Computed values

K2GeF6 (potassium hexafluorogermanate) (P-3m1), +2.4% biaxial strain in the (0001) plane, other dimensions held
functional: PBEsol
energy relative to the unstrained cell: 2.354 meV/atom
mean in-plane stress, positive in tension: 1.717 GPa

ordered Mg0.5Zn0.5Te (P-4m2), -2.4% uniaxial strain along [001]
functional: PBEsol+D3(BJ)
energy relative to the unstrained cell: 1.626 meV/atom
uniaxial stress, positive in tension: -0.700 GPa

BaNiIn2 (Cmcm)
functional: r2SCAN
remark: metallic, and in good metals electrons carry most of the heat
bulk over shear modulus: 1.92
longitudinal sound speed: 3.42 km/s
transverse sound speed: 1.90 km/s
mean sound speed: 2.11 km/s
Debye temperature: 213 K
minimum lattice thermal conductivity: 0.46 W/(m K)

Zn7Mo6O24 (P-1)
functional: r2SCAN+U
electron mass (at 24° from the normal to the bc plane): 4.6 m_e
electron mass (at 15° from [11−1]): 8.4 m_e
electron mass (at 13° from the normal to the ac plane): 26 m_e

TlLuS2 (R-3m), valence-band holes
functional: r2SCAN+SOC
Seebeck coefficient at 300 K (doping 1e+18 per cm³): 384 μV/K
Seebeck coefficient at 300 K (doping 1e+19 per cm³): 195 μV/K
Seebeck coefficient at 300 K (doping 1e+20 per cm³): 61 μV/K

BaYAgSe3 (Cmcm), N on Se's site, site 4c at 0 0.08 0.25, in the growth that favours it most
functional: r2SCAN+rVV10 with HSE06 band edges
formation energy with Fermi level at valence band top (charge +1): 4.13 eV
formation energy with Fermi level at valence band top (charge 0): 3.86 eV
formation energy with Fermi level at valence band top (charge -1): 3.89 eV

La2Pd3Si (Pmm2)
functional: r2SCAN
shear modulus: 20.3 GPa
Young's modulus: 56.6 GPa
Poisson ratio: 0.39
density: 7.76 g/cm³
hydrostatic bulk modulus: 83.0 GPa
universal anisotropy index: 0.80

amorphous Ge33As30Sb6Te31
functional: r2SCAN with HSE06's shift
remark: a learned potential made the glass; this method failed a lab check: Tauc gap, between like materials
calculated Tauc gap: 0.342 eV

Hg3Zn3S4Te2 (P3m1)
functional: r2SCAN
density: 6.408 g/cm³
mean distance to the nearest neighbour: 2.472 Å
lattice constant a: 4.122 Å
lattice constant c: 20.81 Å
mean distance from the Hg site to its 4 nearest neighbours: 2.678 Å

BaRh2In5 (Immm)
functional: r2SCAN
permittivity at 633 nm (ε1): -7.3
permittivity at 633 nm (ε2): 17

Ba2Y2O5 (C2/m), at 300 K
functional: r2SCAN
frequency below which heat is carried (50%): 51 cm-1
frequency below which heat is carried (90%): 177 cm-1

BaCd2S3 (Immm)
functional: LDA
lowest optical phonon at the zone centre (negative if imaginary): -121.0 cm⁻¹

Ga3Al2As3P2 (Cm), +2.25% shear strain between [001] and [010]
functional: HSE06
lowest optical phonon at the zone centre (negative if imaginary): 74.67 cm⁻¹

SmFe4P12 (Im-3)
functional: r2SCAN
electrons per atom (filled shells, Sm 5d): 2.3
band centre from the Fermi level (filled shells, Sm 5d): -4.28 eV
electrons per atom (filled shells, Fe 3d): 7.1
band centre from the Fermi level (filled shells, Fe 3d): -1.39 eV
electrons per atom (filled shells, P 3p): 3.4
band centre from the Fermi level (filled shells, P 3p): -3.93 eV

(1 0 -1)-oriented Sr2CaReO6 surface (P2_1/c), top layer O, then O
functional: r2SCAN
tensile surface stress averaged over directions: 0.5 N/m

Cs2Rb3IO6 (C2/m)
functional: r2SCAN
energy above hull: 0.0 meV/atom
cohesive energy: 3.12 eV/atom
density: 4.99 g/cm³
formation energy with spin-orbit coupling: -1.287 eV/atom

TiMo5Sb2 (P-4m2)
functional: PBEsol
formation energy: -0.12 eV/atom

Na3Sr3AsSb2 (P-62m)
functional: PET-OMat-S (machine-learned potential)
volume: 31.0 Å³/atom

Ti2CO2 (Pmn2_1)
functional: r2SCAN+rVV10
net magnetic moment: 0.00 μB/atom

BaGaAsO (P6_3mc)
functional: r2SCAN shifted to the HSE06 gap
calculated onset above band gap: 0.04 eV
onset of direct absorption at 10 per μm: 1.86 eV
direct absorption at 589 nm: 13 per μm
efficiency of an ideal solar cell 0.5 μm thick by direct absorption: 27.7 %

MgMn2Hg2Te5 (Imm2), on the lattice of MgCd2Hg2Te5
functional: PBEsol
net magnetic moment: 1.00 μB/atom

Mg3AgBi (P21/m)
functional: r2SCAN
plasma frequency: 4.75 eV
rms Fermi velocity: 7.89 ×10⁵ m/s
resistivity times mean free path: 18.0 ×10⁻¹⁶ Ω m²
lowest plasma frequency: 3.88 eV
highest plasma frequency: 5.37 eV
resistivity times mean free path along best axis: 14.6 ×10⁻¹⁶ Ω m²

TiSi2 (021) (Cmcm)/orthorhombic SrCaGe (100) stack
functional: r2SCAN+rVV10
shortest distance across: 2.33 Å
interface dipole: 2.61 eV

Ni4Pt2Ga (P1)
functional: r2SCAN
nearest neighbours (Ni–Ni): 2.46 Å
nearest neighbours (Ni–Ga): 2.51 Å
nearest neighbours (Ni–Pt): 2.51 Å
nearest neighbours (Pt–Ga): 2.53 Å